r2SCAN+U run on CrCaF6 (R-3, #148) finished: mean Bader charge (Ca) = 1.73 e, mean Bader charge (Cr) = 2.36 e, mean Bader charge (F) = -0.68 e
PBEsol run on Zn3Rh2Ca (P6/mmm, #191) finished: bulk modulus = 112 GPa
r2SCAN run on Rh5BaP2 (Immm, #71) finished: states at the Fermi level = 0.35 per eV per atom
r2SCAN+rVV10 run on NaTlReBr6 (P-31c) finished: electron mass (in the ab plane) = 4.9 m_e, electron mass (along c) = 5.9 m_e
r2SCAN run on Ag3Au2Ga (Pmm2) finished: nearest neighbours (Ag–Ga) = 2.63 Å, nearest neighbours (Ag–Ag) = 2.70 Å, nearest neighbours (Au–Au) = 2.81 Å
r2SCAN run on Ga3Ru4Ge (Pmmm, #47) finished: interband ε2 (3 eV) = 12, interband ε2 (5 eV) = 6.1
r2SCAN run on CdBeSe2 (I-42d, #122), neutral interstitial Li, 32-atom supercell finished: largest shift of a host atom = 0.282 Å
r2SCAN run on YRbP2O7 (P2_1/c, #14) finished: bulk modulus = 35 GPa